TiNb2Si2 [P4/mbm] / PBEsol+DMFT / Sommerfeld coefficient γ: 2.990 mJ/(mol K²)
Fe3Sn [P63/mmc] / PBEsol+DMFT / Sommerfeld coefficient γ: 146.60 mJ/(mol K²)
1T-TiTe2 [P-3m1] / PBEsol+DMFT / Sommerfeld coefficient γ: 3.792 mJ/(mol K²)
Y3Co2Ni [P4/mmm] / PBEsol+DMFT / Sommerfeld coefficient γ: 29.628 mJ/(mol K²)
Zr2V2CN3 [Cmmm] / PBEsol+DMFT / Sommerfeld coefficient γ: 17.176 mJ/(mol K²)
NiB4 [R-3m], (0001) biaxial strain, ε = +1.6% / PBEsol+DMFT / Sommerfeld coefficient γ: 2.035 mJ/(mol K²)
Ni7Ge [Fm-3m], +1.2% biaxial strain in the (001) plane / PBEsol+DMFT / Sommerfeld coefficient γ: 81.84 mJ/(mol K²)
BaRh3Sn2 [P6/mmm], -2% biaxial strain in the (11-20) plane / PBEsol+DMFT / Sommerfeld coefficient γ: 6.096 mJ/(mol K²)
ordered Zr0.5Ti0.5Si [Amm2] / PBEsol+DMFT / Sommerfeld coefficient γ: 1.766 mJ/(mol K²)
PdPtAg2 [F222] / PBEsol+DMFT / Sommerfeld coefficient γ: 3.644 mJ/(mol K²)
Hf3FeIr2 [P4/mmm], (001) biaxial strain, ε = -2.4% / PBEsol+DMFT / Sommerfeld coefficient γ: 19.896 mJ/(mol K²)
Mo12CoIr3 [Fm-3] / PBEsol+DMFT / Sommerfeld coefficient γ: 65.18 mJ/(mol K²)